First-principles data

Cs3Sn2Br3Cl4 (space group Immm) by r²SCAN+rVV10 -> nearest neighbours (Sn–Cl) 2.73 Å, nearest neighbours (Sn–Br) 2.89 Å, nearest neighbours (Cs–Cl) 3.38 Å, nearest neighbours (Cs–Br) 3.69 Å
cubic Sr3Pd4In4 (space group I-43m) by r2SCAN meta-GGA -> nearest neighbours (Pd–In) 2.59 Å, nearest neighbours (Sr–In) 3.39 Å
orthorhombic YNi5B2 (space group Immm) by r2SCAN meta-GGA -> nearest neighbours (Ni–B) 1.99 Å, nearest neighbours (Y–B) 2.79 Å
triclinic C2H18MnN2O12S2 (space group P-1) by r²SCAN+U+rVV10 -> nearest neighbours (H–O) 0.98 Å, nearest neighbours (N–H) 1.03 Å, nearest neighbours (H–C) 1.09 Å, nearest neighbours (S–O) 1.48 Å, nearest neighbours (Mn–O) 2.17 Å
tetragonal ScZr2Ni9 (space group P4/mmm) by r2SCAN meta-GGA -> nearest neighbours (Ni–Ni) 2.60 Å, nearest neighbours (Sc–Ni) 2.60 Å, nearest neighbours (Zr–Ni) 2.60 Å
orthorhombic FrCeCl5 (space group Immm) by r²SCAN+U -> nearest neighbours (Ce–Cl) 2.57 Å, nearest neighbours (Fr–Cl) 3.84 Å
cubic TiNb15 (space group Pm-3m) by r2SCAN meta-GGA -> nearest neighbours (Nb–Nb) 2.85 Å, nearest neighbours (Ti–Nb) 2.87 Å
monoclinic Cs2Co3(N3)8 (space group P2_1/c) by r2SCAN meta-GGA -> nearest neighbours (N–N) 1.15 Å, nearest neighbours (Co–N) 2.03 Å, nearest neighbours (Cs–N) 3.15 Å